## CdNi₆Nb (P4/mmm)
HSE06 results
unit cell volume: 97.80 Å³
number of atoms in the cell: 8
volume per atom: 12.23 Å³

## InFeBiTe₄ (Pc)
r²SCAN+rVV10 results
unit-cell volume: 905.5 Å³
number of atoms in the cell: 28
volume per atom: 32.34 Å³